We ran r2SCAN meta-GGA on K2Mo4O13 in P-1 and found that its elastic constant (C44) is 17.0 GPa, its elastic constant (C55) is 12.4 GPa, its elastic constant (C66) is 15.3 GPa, its elastic constant (C14) is 2.5 GPa, its elastic constant (C15) is 1.9 GPa and its elastic constant (C16) is -3.5 GPa.